Calculated properties

## Hf2ZrGeO8 in I-42m
DFT (r2SCAN) results
highest figure of merit for piezoelectric energy harvesting: 134 GPa